Calculated properties

Crystal; Symmetry; experiment; Theory; Result
Ti2VB6; R-3m; -; DFT (LDA); formation energy -1.03 eV/atom
Ba3Lu2O5Cl2; I4/mmm; -; HSE06+D3; average volume per atom 18.9 Å^3/atom
hexagonal diamond silicon; -; Si (diamond, Fd-3m): bulk modulus = 97.88 GPa; PET-OMat-S (machine-learned potential); incompressibility 92 GPa
glaserite-type thallium molybdate; -; -; r2SCAN+rVV10; magnetization M 0.00 μB/atom